{"compound": "CrMn2Se3S", "space_group": "Cm", "system": "at 600 K", "method": "DFT (r2SCAN)", "frequency at 50% cumulative lattice thermal conductivity for 100 nm grains [cm⁻¹]": 57, "frequency at 90% cumulative lattice thermal conductivity for 100 nm grains [cm⁻¹]": 125}
{"compound": "Zn4Au2Cu", "space_group": "R-3m", "method": "DFT (r2SCAN)", "bulk resistivity times mean free path along the axis where the product is largest [×10⁻¹⁶ Ω m²]": 13.9}
{"compound": "Co4Y5", "space_group": "C2/m", "method": "DFT (r2SCAN)", "46 component of the elastic stiffness tensor in Voigt notation [GPa]": 5.4}
{"compound": "PuBa2N3", "space_group": "Cmcm", "method": "hybrid DFT (HSE06)", "calculated energy band gap [eV]": 1.1}
{"compound": "In2GeS", "space_group": "I-42d", "method": "r2SCAN+rVV10", "dω_max/dP [cm-1/GPa]": 7.0, "Grueneisen coefficient of the highest-lying vibrational mode": 1.53, "minimum mode Grüneisen parameter γ_min (ω ≥ 50 cm-1)": -0.3, "B0 [GPa]": 54}
{"compound": "Ni(111) on Ti-ended Ti2SC(0001) (211 MAX structure)", "method": "r2SCAN+rVV10", "W_sep [J m⁻²]": 4.97, "adhesion work (no more than twice the surface energy of the metal) [J m⁻²]": 4.94, "interlayer distance at the interface [angstrom]": 2.16}
{"compound": "Sr2CmSbO6", "space_group": "P2_1/c", "method": "DFT (r2SCAN)", "electron effective mass along [010] [m_e]": 0.40, "electron effective mass along a direction 2° from [100] [m_e]": 0.41, "electron effective mass along a direction 2° from the reciprocal axis c* [m_e]": 0.46}
{"compound": "InCuLa2", "space_group": "P4/mmm", "method": "DFT (r2SCAN)", "plasma frequency [eV]": 4.02, "rms band velocity at the Fermi level [×10⁵ m/s]": 4.63, "figure of merit ρ0λ [×10⁻¹⁶ Ω m²]": 16.5, "ħω_p,min [eV]": 3.94, "highest plasma frequency ωp in any direction [eV]": 4.18, "ρλ product along the best axis [×10⁻¹⁶ Ω m²]": 16.2}
{"compound": "film of hexagonal MoS2(0001) on PbTi3O7(001)", "method": "r2SCAN+rVV10 with HSE06 band edges", "valence-band edge of MoS2 above that of PbTi3O7 [eV]": 1.13, "conduction-band edge of MoS2 above that of PbTi3O7 [eV]": -0.71}
{"compound": "Cu6Au5Ni", "space_group": "Cmmm", "system": "neutral gold-site vacancy (VAu) (site 3 of 3), 36-atom cell, from the pure elements", "method": "optB88-vdW", "remark": "doubtful: it includes the strain energy of another functional's geometry", "E_f [eV]": 0.6}
{"compound": "Al2Zn3Te6", "space_group": "C2", "system": "(2 0 -1) facet", "method": "r2SCAN+rVV10", "specific surface energy [J m⁻²]": 0.4}
{"compound": "ScNa2O6I", "space_group": "R-3", "method": "DFT (r2SCAN)", "remark": "without LO-TO splitting", "highest phonon wavenumber at q = 0 (without LO–TO splitting) [cm⁻¹]": 819}
{"compound": "La2IrPt", "space_group": "Amm2", "method": "DFT (r2SCAN)", "⟨q_Bader⟩(La) [e]": 1.46, "⟨q_Bader⟩(Ir) [e]": -1.50, "⟨q_Bader⟩(Pt) [e]": -1.42}
{"compound": "RhNi3La4", "space_group": "Pmm2", "method": "DFT (r2SCAN)", "density of states at the Fermi energy [per eV per atom]": 0.70}
{"compound": "Bi2MgRa2", "space_group": "Ibam", "method": "r2SCAN+rVV10", "Vzz(Bi) [×10²¹ V/m²]": -11.1, "quadrupole asymmetry parameter for bismuth": 0.90, "size of the Bi NMR quadrupolar coupling CQ [MHz]": 113, "highest pure quadrupole resonance frequency of bismuth [MHz]": 17.6}
{"compound": "AgLiS", "space_group": "Fddd", "method": "r2SCAN with spin–orbit coupling", "valence-band spin splitting Δv [meV]": 0.00, "valence-band spin-splitting strength αv [eV Å]": 0.00, "spin splitting ΔCB [meV]": 0.00, "linear spin-splitting coefficient of the conduction band [eV Å]": 0.00}
{"compound": "GaAl3Sb4", "space_group": "P-43m", "system": "Si on Ga's site", "method": "r2SCAN+rVV10 with HSE06 band edges", "(1+/0) defect level above the top of the valence band [eV]": 1.11, "(1+/0) defect level below the bottom of the conduction band [eV]": 0.01}
{"compound": "SbScO3", "space_group": "R3m", "method": "DFT (r2SCAN)", "cell volume per atom [Å3/atom]": 15}
{"compound": "NiAg6F12", "space_group": "R-3", "method": "r2SCAN+U", "Js [T]": 0.087, "spin polarization of the density of states at the Fermi level [%]": -100}
{"compound": "V2Mg2CuO8", "space_group": "P2_1/c", "system": "(1 0 1) facet, top layer O (out of CuO2), then MgO, half a layer of O, V, O, CuO (out of CuO2), O, V, MgO and 2 O, from the bulk band edges", "method": "hybrid DFT (HSE06)", "surface ionization potential [eV]": 9.0}
{"compound": "MoTlCl6", "space_group": "R-3m", "method": "r2SCAN+U+rVV10", "hull distance [meV/atom]": 113, "density [g/cm³]": 4.06, "ΔEf with SOC [eV/atom]": -0.956}
{"compound": "CrV5", "space_group": "Cmmm", "method": "DFT (r2SCAN)", "mean Bader atomic volume of vanadium [Å^3]": 12.6, "mean Bader atomic volume of chromium [Å^3]": 14.8}
{"compound": "MoFr2OCl5", "space_group": "I4mm", "method": "DFT (r2SCAN)", "calculated energy band gap [eV]": 1.5}
{"compound": "Cu5O2(AsO4)2", "space_group": "P-1", "method": "DFT (r2SCAN)", "shear modulus of elasticity [GPa]": 43.4, "modulus of elasticity in tension [GPa]": 113, "negative ratio of transverse to axial strain": 0.30, "density [g/cm³]": 5.32, "inverse volume compressibility [GPa]": 74.6, "elastic anisotropy (universal index)": 1.9}